Within DFT (PBEsol), Ba1 Mg1 Zn1 (#129) is found to have an E_f of -0.13 eV/atom.

Within r2SCAN meta-GGA, Au7 Cu3 (#12) is found to have an E_f of -0.02 eV/atom.

Within LAK, Ba1 Ca1 Si4 (#62) is found to have an E_f of -0.29 eV/atom.

CeCu6O8Cl (Fm-3m) was studied in r2SCAN meta-GGA, where its E_f equals -1.32 eV/atom.

Within r2SCAN meta-GGA, Na2OsZnC6N6 (Fm-3m) is found to have an E_f of -0.09 eV/atom.

Within r2SCAN+U, Fe3Cr2Sn(PO4)6 (P1) is found to have an E_f of -2.24 eV/atom.

LaCuOTe (P4/nmm) was studied in DFT-LDA, where its E_f equals -2.01 eV/atom.

Within WC, Sr3Sc2O6 (I4/mmm) (remark: doubtful: it includes the strain energy of another functional's geometry) is found to have an E_f of -3.35 eV/atom.

As1 S1 Se1 Si1 Zr2 (#115) was studied in DFT-LDA, where its E_f equals -1.24 eV/atom.

Within DFT (PBEsol), As1 Ca1 Mg1 P1 Sr1 (#36) is found to have an E_f of -1.09 eV/atom.

Within r2SCAN+rVV10, As15 B2 F2 In15 S62 (#1) is found to have an E_f of -0.35 eV/atom.

AgPO3 (C2/m) was studied in BEEF-vdW, where its E_f equals -1.32 eV/atom.

Within DFT (PBEsol), Cs2 O8 Se2 Sr1 (#166) is found to have an E_f of -1.58 eV/atom.

Within r2SCAN meta-GGA, Eu1 O8 P2 Ti1 (#5) is found to have an E_f of -2.94 eV/atom.

Within WC, Cu5 Ti1 (#216) (remark: doubtful: it includes the strain energy of another functional's geometry) is found to have an E_f of -0.02 eV/atom.

Ni1 Zn2 (#123) was studied in r2SCAN meta-GGA, where its E_f equals -0.18 eV/atom.

Within r2SCAN meta-GGA, Al2 Be1 C2 (#156) is found to have an E_f of -0.12 eV/atom.

Within r2SCAN meta-GGA, hexagonal YPdAl is found to have an E_f of -0.90 eV/atom.

A chemically disordered alloy of Ag0.25Cu1.75CdSiS4 (#31) was studied in r2SCAN meta-GGA, where its E_f equals -0.63 eV/atom.

Au1 In1 Zr1 (#216) was studied in optB88-vdW (remark: doubtful: it includes the strain energy of another functional's geometry), where its E_f equals -0.49 eV/atom.

Within DFT (PBEsol), Al3 Ba2 Pt2 (#12) is found to have an E_f of -0.76 eV/atom.

Within r2SCAN meta-GGA, BiOF (I-4) is found to have an E_f of -1.82 eV/atom.

Within r2SCAN+rVV10, C11H12CuMoN2O9P2 (P-1) is found to have an E_f of -0.73 eV/atom.

Within LAK, Pt1 Si2 (#12) (remark: doubtful: it includes the strain energy of another functional's geometry) is found to have an E_f of -0.21 eV/atom.

Within r2SCAN meta-GGA, Al2 Hf3 In1 Ni1 Rh2 (#38) is found to have an E_f of -0.77 eV/atom.

Within SevenNet-0 (machine-learned potential), chalcopyrite MgSnSb2 is found to have an E_f of -0.15 eV/atom.

Bi1 Na3 Se4 (#121) was studied in r2SCAN meta-GGA, where its E_f equals -0.73 eV/atom.

Bi1 Sb1 Ti2 Zr2 (#107) was studied in DFT-LDA, where its E_f equals -0.55 eV/atom.

stillwellite-type PbBPO5 was studied in r2SCAN meta-GGA, where its E_f equals -2.29 eV/atom.

TlAgPuBr6 (P-31c) was studied in r2SCAN+U, where its E_f equals -1.21 eV/atom.

C3 N3 Nb5 Ta1 (#156) was studied in HSE06 hybrid DFT, where its E_f equals -0.94 eV/atom.

S3 Se1 Si2 (#8) was studied in r2SCAN+rVV10, where its E_f equals -0.68 eV/atom.